First-principles data

## Pt2Y2Te5 [P42/m]
r2SCAN+rVV10 results
net magnetic moment: 0.00 μB/formula unit

## ReNb3Se8 [Cm]
vdW-DF-cx results
net magnetic moment: 0.00 μB/formula unit